First-principles data

Formula & Symmetry & Method & Remark & Result \\
\hline
TiVSi4 & F222 & PBEsol & - & conventional cell volume (24 atoms) 316.0 Å³ \\
ordered HgS0.25Se0.75 & P3m1 & r2SCAN & doubtful & conventional cell volume 230.6 Å³; number of atoms in the cell 8 \\
ordered Si0.5Ge0.5C & P-4m2 & PET-OMAD-S (machine-learned potential) & - & conventional cell volume (4 atoms) 44.36 Å³; volume per atom 11.09 Å³ \\
MoRh2Cu & Pmmm & r2SCAN+SOC & - & conventional cell volume 54.57 Å³; number of atoms in the cell 4 \\